Simulation summary

compound & method & remark & result \\
\hline
rhombohedral NaHF$_2$ (11$\bar{2}$0) on top of hexagonal InN (10$\bar{1}$0) & r2SCAN+rVV10 with HSE06 band edges & - & valence band offset ΔE$_v$ (positive if lower in InN) -5.06 eV; conduction band offset ΔE$_c$ (positive if lower in InN) 3.67 eV \\
SiO$_2$ (001) (I$\bar{4}$2d) on top of tetragonal Sr$_4$P$_2$O (001) & r2SCAN+rVV10 with HSE06 band edges & - & valence band offset ΔE$_v$ (positive if lower in Sr$_4$P$_2$O) -5.55 eV; conduction band offset ΔE$_c$ (positive if lower in Sr$_4$P$_2$O) 0.37 eV \\
tetragonal InGaP$_2$ (100) [zincblende (110)] on top of cubic CdS (110) & r2SCAN+rVV10 with HSE06 band edges & not checked against measurements & valence band offset ΔE$_v$ (positive if lower in CdS) 0.97 eV; conduction band offset ΔE$_c$ (positive if lower in CdS) 0.65 eV \\
Fm-3m AgBr(100) on C2/c V2Se9(110) & r2SCAN+rVV10 with HSE06 band edges & - & valence band offset ΔE$_v$ (positive if lower in V$_2$Se$_9$) -0.0261 eV; conduction band offset ΔE$_c$ (positive if lower in V$_2$Se$_9$) 0.384 eV \\
cubic CeO$_2$ (111) on top of hexagonal BN (0001) & r2SCAN+rVV10 with HSE06 band edges & - & valence band offset ΔE$_v$ (positive if lower in BN) -1.34 eV; conduction band offset ΔE$_c$ (positive if lower in BN) -3.38 eV \\
cubic NaBr (100) on top of cubic ZnSe (110) & r2SCAN+rVV10 with HSE06 band edges & - & valence band offset ΔE$_v$ (positive if lower in ZnSe) -1.45 eV; conduction band offset ΔE$_c$ (positive if lower in ZnSe) 1.54 eV \\
Fm-3m CaTe(100) on R-3 Y6WO12(11-20) & r2SCAN+rVV10 with HSE06 band edges & - & valence band offset ΔE$_v$ (positive if lower in Y$_6$WO$_{12}$) 2.57 eV; conduction band offset ΔE$_c$ (positive if lower in Y$_6$WO$_{12}$) 0.175 eV \\
orthorhombic SrN$_6$ (011) on top of cuprite Cu$_2$O (110) & r2SCAN+rVV10 with HSE06 band edges & - & valence band offset ΔE$_v$ (positive if lower in Cu$_2$O) -1.86 eV; conduction band offset ΔE$_c$ (positive if lower in Cu$_2$O) 1.10 eV \\
cubic BaS (100) on top of trigonal GeO$_2$ (01$\bar{1}$1), coincidence cell 2 & r2SCAN+rVV10 with HSE06 band edges & - & valence band offset ΔE$_v$ (positive if lower in GeO$_2$) 2.29 eV; conduction band offset ΔE$_c$ (positive if lower in GeO$_2$) -0.0787 eV \\
γ-Sr$_2$GeSe$_4$ (010) on top of cubic CdS (110) & r2SCAN+rVV10 with HSE06 band edges & - & valence band offset ΔE$_v$ (positive if lower in CdS) 0.723 eV; conduction band offset ΔE$_c$ (positive if lower in CdS) 1.25 eV \\
cubic InP (111)B on top of tetragonal CdAs$_2$ (100) & r2SCAN+rVV10 with HSE06 band edges & - & valence band offset ΔE$_v$ (positive if lower in CdAs$_2$) 0.17 eV; conduction band offset ΔE$_c$ (positive if lower in CdAs$_2$) 0.64 eV \\
I4/mmm Sr4P2O(001) on P3121 GeO2(10-11) & r2SCAN+rVV10 with HSE06 band edges & - & valence band offset ΔE$_v$ (positive if lower in GeO$_2$) 4.12 eV; conduction band offset ΔE$_c$ (positive if lower in GeO$_2$) 0.60 eV \\
orthorhombic antiperovskite Ba$_3$GeO (010) on top of cubic LaAlO$_3$ (100) & r2SCAN+rVV10 with HSE06 band edges & - & valence band offset ΔE$_v$ (positive if lower in LaAlO$_3$) 3.69 eV; conduction band offset ΔE$_c$ (positive if lower in LaAlO$_3$) -0.598 eV \\
orthorhombic BiNbO$_4$ (010) on top of anosovite-type Ta$_3$N$_5$ (001), coincidence cell 2 & r2SCAN+rVV10 with HSE06 band edges & - & valence band offset ΔE$_v$ (positive if lower in Ta$_3$N$_5$) -1.63 eV; conduction band offset ΔE$_c$ (positive if lower in Ta$_3$N$_5$) 0.273 eV \\
tetragonal PbTiO$_3$ (100) on top of zinc-blende BN (100) & r2SCAN+rVV10 with HSE06 band edges & - & valence band offset ΔE$_v$ (positive if lower in BN) -0.55 eV; conduction band offset ΔE$_c$ (positive if lower in BN) -3.48 eV \\
tetragonal Ba$_3$TiS$_5$ (001) on top of tetragonal SnO (001) & r2SCAN+rVV10 with HSE06 band edges & - & valence band offset ΔE$_v$ (positive if lower in SnO) -1.39 eV; conduction band offset ΔE$_c$ (positive if lower in SnO) 0.57 eV \\